DFT results

According to mBJ, rhombohedral KLaSeTe (R3m) has a hole mass (harmonic mean over directions) of 0.859 m_e.